crystal  space group  system  theory  result
TiBrCl  Pmn21  -  HSE06  computed layer band gap 2.67 eV
HfSeS  P3m1, trigonal  -  r²SCAN+rVV10 and r²SCAN  electron Frohlich coupling 1.46; electron polaron binding 42 meV; electron polaron mass 0.83 m_e; hole Frohlich coupling 1.11; hole polaron binding 31 meV; hole polaron mass 0.51 m_e
CsVSSe2  P-1  (100) surface, 10.9 Å film  SOGGA  surface electron affinity 3.79 eV
Ir2PdSn4  R-3m, rhombohedral  -  r2SCAN  formation energy -0.32 eV/atom
TiS  I4_1md, tetragonal  -  r2SCAN  quadrupole coupling size (S) 1.80 MHz; highest NQR line (S) 0.994 MHz
Mg3Ag4Ga  R-3m  -  r2SCAN  field gradient Vzz (Ga) 0.67 ×10²¹ V/m²; field gradient's asymmetry (Ga) 0.00; quadrupole coupling size (Ga) 2.78 MHz; highest NQR line (Ga) 1.39 MHz
Li2Zn3Ge6O16  P2_1, monoclinic  -  r2SCAN  volume 10.2 Å³/atom
Ca4Ag2ZnIn  R-3m, rhombohedral  -  r2SCAN  resistivity times mean free path along worst axis 17.9 ×10⁻¹⁶ Ω m²
Ga2GeO5  Pnnm  -  HSE06 with spin-orbit coupling where it matters, at 300 K  density-of-states mass of the electrons in HSE06 0.32 mₑ
RbGeVBr6  P312, trigonal  -  r²SCAN+U+rVV10  formation energy -1.07 eV/atom
HfTaCr  Imma  -  r2SCAN  mean Bader charge (Hf) 1.18 e; mean Bader charge (Ta) -0.67 e; mean Bader charge (Cr) -0.51 e
Hg2Mg5S4Se3  R3m, rhombohedral  biaxial ε∥ = +1.5%, (11-20) plane  HSE06  volume 25.5 Å³/atom
FeIr2B  P6_3/mmc, hexagonal  (20-23)-oriented surface  r2SCAN  surface energy 2.31 J/m2
TiWSi  Pnma, orthorhombic  -  PET-OMat-S (machine-learned potential)  lowest optical phonon at the zone centre (negative if imaginary) 105.6 cm⁻¹
Ca2LaInSe4  P2/m, monoclinic  -  r²SCAN+rVV10  elastic constant (C11) 82.8 GPa; elastic constant (C12) 24.5 GPa; elastic constant (C13) 41.0 GPa; elastic constant (C22) 80.9 GPa; elastic constant (C23) 34.2 GPa; elastic constant (C33) 72.9 GPa
V2Pd3  I4/mmm, tetragonal  -  rSCAN  density of states within about 0.2 eV of the Fermi level 0.986 states/eV per atom